Computed values

Calculations on ZnIn4P4S in R3m with a fit to the RPA's screening (on r2SCAN's bands) yield an inverse range of the screening of 1.19 Å⁻¹. With a fit to the RPA's screening (on r2SCAN's bands), we obtain for orthorhombic PdCaO₃ in Cmcm, #63 an inverse range of the screening of 1.44 Å⁻¹. Calculations on orthorhombic ZnNdCsTe₃ in Cmcm, #63 with a fit to the RPA's screening (on r2SCAN's bands) yield an inverse range of the screening of 1.12 Å⁻¹. Calculations on monoclinic Y₂BaF₈ in C2/m, #12 with a fit to the RPA's screening (on r2SCAN's bands) yield an inverse range of the screening of 1.46 Å⁻¹. With a fit to the RPA's screening (on r2SCAN's bands), we obtain for hexagonal BTe in P6₃/mmc, #194 an inverse range of the screening of 1.25 Å⁻¹. Calculations on orthorhombic Ag₂BaSiS₄ in I222, #23 with a fit to the RPA's screening (on r2SCAN's bands) yield an inverse range of the screening of 1.29 Å⁻¹. With a fit to the RPA's screening (on r2SCAN's bands), we obtain for cubic Ge₃P₄ in P-43m, #215 an inverse range of the screening of 1.26 Å⁻¹.